{"compound": "SrCaZnP2", "space_group": "Cmc21", "system": "Zn vacancy (VZn), under the most favorable growth conditions for the defect", "method": "r²SCAN with HSE06 band edges", "remark": "further charges may be stable", "formation energy for EF in the middle of the band gap [eV]": 1.16}
{"compound": "FeRh4ZnCd2", "space_group": "P4/mmm", "method": "rVV10", "remark": "not the ground state", "atomic orbital magnetic moment (most magnetic element) [μ_B]": 0.097, "VRH Poisson's ratio": 0.365, "polycrystalline longitudinal sound velocity [km/s]": 4.609, "speed of sound (shear waves, polycrystal) [km/s]": 2.126, "Debye temperature ΘD from the average sound velocity [K]": 285.7}
{"compound": "Ga2TeSe4", "space_group": "I4/m", "system": "O on Se's site, in the growth that favours it most", "method": "r²SCAN+rVV10 with HSE06 band edges", "remark": "further charges may be stable", "formation energy at the VBM for charge state +1 [eV]": 1.24, "formation energy at the VBM for charge state 0 [eV]": 1.25, "formation energy at the VBM for charge state -2 [eV]": 5.24}
{"compound": "Hf3Pt2Se10", "space_group": "C2/m", "system": "freestanding sheet, 2-layer stack", "method": "rVV10", "cleaving energy [J m-2]": 0.40}
{"compound": "ordered Ta0.5Nb0.5Mo3", "space_group": "P4/mmm", "method": "r2SCAN", "number of electrons in occupied 5d states per Ta atom": 3.9, "mean energy of the filled tantalum 5d states measured from the Fermi level [eV]": -2.45, "number of electrons in occupied 4d states per Nb atom": 4.2, "mean energy of the filled niobium 4d states measured from the Fermi level [eV]": -2.43, "number of electrons in occupied 4d states per Mo atom": 5.2, "mean energy of the filled molybdenum 4d states measured from the Fermi level [eV]": -2.52}
{"compound": "Co2Ag3Cu", "space_group": "P3m1", "method": "PBEsol", "formation energy [eV/atom]": 0.33}
{"compound": "NaVTeO5", "space_group": "P21/c", "method": "r²SCAN+SOC", "spin splitting ΔEVB [meV]": 0.00, "coefficient α of the SOC-induced valence-band spin splitting [eV Å]": 0.00, "conduction-band spin splitting [meV]": 0.00, "spin-splitting parameter α of the conduction band [eV Å]": 0.00}
{"compound": "HgGa4Sb4Te", "space_group": "R3m", "method": "r²SCAN+rVV10", "phonon mean free path at which the normalized cumulative κL reaches 0.5 (BTE with r2SCAN, T = 300 K) [nm]": 24.4, "direction-averaged phonon thermal conductivity of the isotopically pure crystal at 300 K from the Boltzmann transport equation with r2SCAN [W/mK]": 3.24, "Γ_4ph/Γ_total of heat-carrying phonons at 300 K (r2SCAN, BTE) [%]": 24.6}
{"compound": "RbKSiSeS2", "space_group": "C2/m", "method": "r²SCAN+rVV10", "V/N [Å³/atom]": 28.8}
{"compound": "K2Pt(CN)4", "space_group": "Pccn", "method": "r2SCAN", "cohesive energy Ec including the spin-orbit interaction [eV/atom]": 5.40}
{"compound": "Mg2Rh3Zn", "space_group": "Cmmm", "method": "r2SCAN", "mean atoms-in-molecules (AIM) basin volume for Mg [Å3]": 5.0, "mean atoms-in-molecules (AIM) basin volume for Rh [Å3]": 21.3, "mean atoms-in-molecules (AIM) basin volume for Zn [Å3]": 11.4}
{"compound": "La8CoRh2Pt", "space_group": "P2/m", "method": "r2SCAN", "EFG Vzz (Co) [×10²¹ V/m²]": -8.27, "quadrupole asymmetry parameter for cobalt": 0.32, "unsigned quadrupole coupling constant (QCC) of Co [MHz]": 84.0, "position of the highest-frequency peak in the cobalt NQR spectrum [MHz]": 17.8, "EFG Vzz (Rh) [×10²¹ V/m²]": -11.6, "quadrupole asymmetry parameter for rhodium": 0.84}
{"compound": "CsNaPH", "space_group": "P3m1", "system": "at 1 GPa", "method": "GW (G0W0 from HSE06)", "calculated minimum direct band gap [eV]": 3.082}
{"compound": "Ag2MgSnSe2Te2", "space_group": "C2", "method": "HSE06", "calculated energy band gap [eV]": 0.96}
{"compound": "NaGeSi5", "space_group": "Pnma", "method": "r2SCAN", "ρ [g/cm³]": 2.88, "energy relative to the most stable decomposition products [meV per atom]": 105, "cohesive energy [eV/atom]": 4.00, "total DOS at the Fermi energy [per eV per atom]": 0.27}
{"compound": "film of trigonal Ta2N(10-10) on tetragonal SnO2(100), lattice match 2", "method": "r²SCAN+rVV10", "remark": "this method failed a lab check: work of separation", "work of separation W_sep [J m-2]": 3.72}
{"compound": "film of orthorhombic HfSi2(010) on cubic CdTe(110)", "method": "r²SCAN+rVV10", "shortest interatomic distance across the interface [Å]": 2.77, "interfacial dipole [eV]": -0.246}
{"compound": "ErReB4", "space_group": "Pbam", "method": "r2SCAN", "bulk modulus K [GPa]": 246}
{"compound": "CaPbSn2O6", "space_group": "Fm-3m", "method": "r2SCAN", "conduction-band effective mass [mₑ]": 0.26}
{"compound": "TaNb2Au6", "space_group": "R-3m", "method": "r2SCAN", "ρ [g/cm³]": 16.63, "average nearest-neighbor distance ⟨dNN⟩ [Å]": 2.702, "unit-cell edge length a [Å]": 8.063, "lattice parameter c [Å]": 8.237, "mean Nb–neighbor distance (14 nearest neighbors) [Å]": 2.979, "mean Ta–neighbor distance (14 nearest neighbors) [Å]": 2.980}
{"compound": "PbGe2Si5", "space_group": "R3m", "method": "GFN1-xTB (tight binding)", "remark": "without LO-TO splitting", "maximum zone-center phonon frequency (no LO-TO splitting) [cm^-1]": 443}
{"compound": "HgCd2Se3", "space_group": "Cc", "system": "Se vacancy (VSe), 4a site (0.37, 0.42, 0.12), most favorable growth conditions for the defect", "method": "r²SCAN+rVV10 with HSE06 band edges", "remark": "further charges may be stable", "formation energy at the VBM for charge state +2 [eV]": 0.24, "formation energy at the VBM for charge state 0 [eV]": 1.57}
{"compound": "NaCdGe (100)", "space_group": "P21/c", "method": "r2SCAN", "WF [eV]": 3.32}
{"compound": "TaCoNi2Al4", "space_group": "P4/mmm", "method": "MS-PBEl", "net magnetization [Bohr magnetons per atom]": 0.14}